Pd7Mo [I4/mmm, #139] by LDA → density of states N(E) averaged over approximately E_F ± 0.2 eV 0.960 states/eV per atom
SrSnO3 (001) [Pnma]/InGaSb2 (100) [P-4m2] [zincblende (110)] by r2SCAN+rVV10 → work of separation per unit area 1.03 J/m², closest atomic contact across the interface 1.89 Å, interface dipole barrier -0.56 eV
Ta2MgN3 [P63/mcm, #193] by r2SCAN → σ_abs/V for a small spherical nanoparticle in water at λ = 400–700 nm 11 μm²/μm³, σ_abs/V for a small spherical nanoparticle in water at λ = 700–1350 nm 1.8 μm²/μm³
Ru2SrB2 [I4/mmm, #139] by r2SCAN → unscreened plasma frequency 2.50 eV, root mean square (RMS) electron velocity on the Fermi surface 3.07 ×10⁵ m/s, ρ_0λ product 26.6 ×10⁻¹⁶ Ω m², minimum unscreened plasma frequency 1.05 eV, max. plasma freq. 2.97 eV, ρ_0λ along the best axis 19.5 ×10⁻¹⁶ Ω m²
ZnPd3Y2Ge4 [P-4m2, #115] by r2SCAN → ΔE_f -0.74 eV per atom
Ta4Ti2C3S3 [C2/c, #15] by r2SCAN → DOS at E_F 0.30 per eV per atom
CuYBaSe3 [Cmcm, #63] by r2SCAN with spin–orbit coupling (remark: The undoped crystal's own electrons and holes change the coefficient by 10 μV/K or more up to 10¹⁸ per cm³ at 900 K, and the second set's often at heavier doping and lower temperature too. Those values hang on the gap, and on giving electrons and holes the same relaxation time. r2SCAN usually makes a gap too narrow. HSE06 gives these bands a gap of 1.68 eV) → S (undoped, 600 K) -252 uV/K, S (undoped, 900 K) -249 uV/K
BaU2N4 [Fd-3m] by r2SCAN → saturation magnetization 0.18 T